Calculated properties

r2SCAN with spin–orbit coupling gives As2Se3 in P-1 a undoped conductivity over relaxation time (best conducting, 900 K) of 0.0018 ×10¹⁸ per Ω m s, a undoped conductivity over relaxation time (second, 900 K) of 0.0011 ×10¹⁸ per Ω m s and a undoped conductivity over relaxation time (third, 900 K) of 0.00066 ×10¹⁸ per Ω m s.
HSE06 with spin–orbit coupling gives Ba2HfSe2S2 in I4/mmm a undoped conductivity over relaxation time (a, 600 K) of 4.4e-05 ×10¹⁸ per Ω m s, a undoped conductivity over relaxation time (a, 900 K) of 0.0057 ×10¹⁸ per Ω m s, a undoped conductivity over relaxation time (c, 600 K) of 1.5e-05 ×10¹⁸ per Ω m s and a undoped conductivity over relaxation time (c, 900 K) of 0.0013 ×10¹⁸ per Ω m s.
r2SCAN with spin–orbit coupling predicts that alpha-silver antimony disulfide in C2/c has a undoped conductivity over relaxation time (best conducting, 900 K) of 0.0010 ×10¹⁸ per Ω m s, a undoped conductivity over relaxation time (second, 900 K) of 0.00098 ×10¹⁸ per Ω m s and a undoped conductivity over relaxation time (third, 900 K) of 0.00024 ×10¹⁸ per Ω m s.
r2SCAN with spin–orbit coupling gives tetragonal Cd<sub>2</sub>OS in I-42d (remark: The undoped crystal's own electrons and holes change the coefficient by 10 μV/K or more up to 10¹⁸ per cm³ at 600 K and up to 10¹⁹ at 900 K, and the second set's often at heavier doping and lower temperature too. Those values, of which some even have their sign reversed, hang on the gap, and on giving electrons and holes the same relaxation time. r2SCAN usually makes a gap too narrow. HSE06 gives these bands a gap of 1.33 eV) a undoped conductivity over relaxation time (a, 600 K) of 0.0090 ×10¹⁸ per Ω m s, a undoped conductivity over relaxation time (a, 900 K) of 0.15 ×10¹⁸ per Ω m s, a undoped conductivity over relaxation time (c, 600 K) of 0.010 ×10¹⁸ per Ω m s and a undoped conductivity over relaxation time (c, 900 K) of 0.16 ×10¹⁸ per Ω m s.